Calculated properties

According to r²SCAN, In3 Pd2 Sr2 (C2/m) has a field gradient Vzz (Sr) of -6.42 ×10²¹ V/m², a field gradient's asymmetry (Sr) of 0.44, a quadrupole coupling size (Sr) of 47.3 MHz, a highest NQR line (Sr) of 7.76 MHz, a field gradient Vzz (Pd) of 7.98 ×10²¹ V/m² and a field gradient's asymmetry (Pd) of 0.31.

At the r2SCAN+rVV10 level, ordered Tl2Te0.5S0.5 (C2/c) shows a field gradient Vzz (Te) of -13.6 ×10²¹ V/m², a field gradient's asymmetry (Te) of 0.27, a field gradient Vzz (S) of -0.62 ×10²¹ V/m², a field gradient's asymmetry (S) of 0.57, a quadrupole coupling size (S) of 1.04 MHz and a highest NQR line (S) of 0.546 MHz.